harmonic phonons (r2SCAN, with PBEsol+U's Born charges) predicts that Sc3CuO6 in R3 has an upper-to-lower edge frequency ratio of the lowest phonon band gap (r2SCAN, 1 if no gap) of 1, a r2SCAN-calculated energy of zero-point motion of 66.9 meV/atom, a r²SCAN-calculated S_vib at 298 K of 168 J/(mol K) and a r2SCAN harmonic phonon heat capacity at 298 K of 192 J/(mol K). r2SCAN, harmonic predicts that InSc2S in P63/mmc has an upper-to-lower edge frequency ratio of the lowest phonon band gap (r2SCAN, 1 if no gap) of 1.32, a r2SCAN-calculated energy of zero-point motion of 36.8 meV/atom and a r²SCAN-calculated S_vib at 298 K of 127.2 J/(mol K). r2SCAN, harmonic predicts that CrB3 in R-3m (element: Cr) has an upper-to-lower edge frequency ratio of the lowest phonon band gap (r2SCAN, 1 if no gap) of 1, a r2SCAN-calculated energy of zero-point motion of 106.8 meV/atom, a r²SCAN-calculated S_vib at 298 K of 35.6 J/(mol K), an average vibrational frequency of Cr (r2SCAN) of 310 cm-1, an average force constant of the Cr atoms from the r2SCAN meta-GGA of 323 N/m and a 1D u_rms(Cr) at 0 K (r2SCAN) of 0.0338 Å. r2SCAN, harmonic predicts that Zn2PtBa3 in Pnma has an upper-to-lower edge frequency ratio of the lowest phonon band gap (r2SCAN, 1 if no gap) of 1.07, a r2SCAN-calculated energy of zero-point motion of 14.1 meV/atom and a r²SCAN-calculated S_vib at 298 K of 316.8 J/(mol K). r2SCAN, harmonic gives HfSc3H8 in Pm-3m an upper-to-lower edge frequency ratio of the lowest phonon band gap (r2SCAN, 1 if no gap) of 1.31, a r2SCAN-calculated energy of zero-point motion of 155.6 meV/atom and a r²SCAN-calculated S_vib at 298 K of 124 J/(mol K). r2SCAN+rVV10, harmonic predicts that BiGa15Sb16 in I-43m (element: Bi) has an upper-to-lower edge frequency ratio of the lowest phonon band gap (r2SCAN, 1 if no gap) of 1.15, a r2SCAN-calculated energy of zero-point motion of 26.1 meV/atom, a r²SCAN-calculated S_vib at 298 K of 1258 J/(mol K), an average vibrational frequency of Bi (r2SCAN) of 85 cm-1, an average force constant of the Bi atoms from the r2SCAN meta-GGA of 121 N/m and a 1D u_rms(Bi) at 0 K (r2SCAN) of 0.0388 Å. r2SCAN, harmonic gives CoNi5S8 in R-3m an upper-to-lower edge frequency ratio of the lowest phonon band gap (r2SCAN, 1 if no gap) of 1, a r2SCAN-calculated energy of zero-point motion of 49.7 meV/atom and a r²SCAN-calculated S_vib at 298 K of 312 J/(mol K). r2SCAN, harmonic predicts that Sr2Hf3O8 in C2/m has an upper-to-lower edge frequency ratio of the lowest phonon band gap (r2SCAN, 1 if no gap) of 1, a r2SCAN-calculated energy of zero-point motion of 60.5 meV/atom and a r²SCAN-calculated S_vib at 298 K of 285 J/(mol K). r2SCAN+rVV10, harmonic predicts that Ga2CrTe4 in P-3m1 has an upper-to-lower edge frequency ratio of the lowest phonon band gap (r2SCAN, 1 if no gap) of 1.2, a r2SCAN-calculated energy of zero-point motion of 23.2 meV/atom and a r²SCAN-calculated S_vib at 298 K of 298.2 J/(mol K). r2SCAN, harmonic predicts that PtAs in P-3m1 has an upper-to-lower edge frequency ratio of the lowest phonon band gap (r2SCAN, 1 if no gap) of 1.21, a r2SCAN-calculated energy of zero-point motion of 29.3 meV/atom and a r²SCAN-calculated S_vib at 298 K of 70.8 J/(mol K). r2SCAN+rVV10, harmonic predicts that Nb3Ge2 in P4/mbm has an upper-to-lower edge frequency ratio of the lowest phonon band gap (r2SCAN, 1 if no gap) of 1, a r2SCAN-calculated energy of zero-point motion of 35.2 meV/atom and a r²SCAN-calculated S_vib at 298 K of 149.5 J/(mol K). harmonic phonons (r2SCAN+rVV10, with PBEsol's Born charges) predicts that GdSbBr6 in C2 has an upper-to-lower edge frequency ratio of the lowest phonon band gap (r2SCAN, 1 if no gap) of 1.2, a r2SCAN-calculated energy of zero-point motion of 18.4 meV/atom, a r²SCAN-calculated S_vib at 298 K of 388.8 J/(mol K) and a r2SCAN harmonic phonon heat capacity at 298 K of 194.4 J/(mol K). r2SCAN+rVV10, harmonic predicts that Zn2MgS3 in Cmc21 has an upper-to-lower edge frequency ratio of the lowest phonon band gap (r2SCAN, 1 if no gap) of 1.16, a r2SCAN-calculated energy of zero-point motion of 42.1 meV/atom and a r²SCAN-calculated S_vib at 298 K of 168.0 J/(mol K). r2SCAN, harmonic gives La2B4O9 in P-1 an upper-to-lower edge frequency ratio of the lowest phonon band gap (r2SCAN, 1 if no gap) of 1.03, a r2SCAN-calculated energy of zero-point motion of 105.1 meV/atom and a r²SCAN-calculated S_vib at 298 K of 198 J/(mol K). r2SCAN, harmonic predicts that DyAl3 in P63/mmc has an upper-to-lower edge frequency ratio of the lowest phonon band gap (r2SCAN, 1 if no gap) of 1.03, a r2SCAN-calculated energy of zero-point motion of 38.9 meV/atom and a r²SCAN-calculated S_vib at 298 K of 111.2 J/(mol K). r2SCAN, harmonic gives Al3TaTiHf2 in P6mm an upper-to-lower edge frequency ratio of the lowest phonon band gap (r2SCAN, 1 if no gap) of 1, a r2SCAN-calculated energy of zero-point motion of 39.2 meV/atom and a r²SCAN-calculated S_vib at 298 K of 200.9 J/(mol K).